Calculated properties

Within DFT-r2SCAN, Fe2RuRh (Fm-3m) is found to have a conventional cell volume (16 atoms) of 214.6 Å³.

Within DFT-PBEsol, Zn3Al (No. 65) is found to have a conventional cell volume (Z = 2) of 118.0 Å³ and a volume per atom of 14.75 Å³.